NiPS3 (R-3) | r2SCAN+rVV10 | unit cell volume (hexagonal axes, 30 atoms): 555.6 Å³
Tl3PbZn2F9 (P-3m1) | r2SCAN | volume of the conventional unit cell (15 atoms): 244.3 Å³